Computed values

r2SCAN gives K2NiSnSe4 (space group I4/mcm) a net magnetic moment of 0.00 μB/formula unit.

r²SCAN+rVV10 predicts that MgTe (space group P42/mmc) has a total spin moment per formula unit of 0.00 μB.

r2SCAN gives YMnScAlO6 (space group P31m) (remark: the magnetic order is undecided) a total spin moment of 1.33 μB per formula unit.

LDA predicts that CoCuSn2 (space group I-4m2) has a magnetic moment per formula unit of 0.37 μB.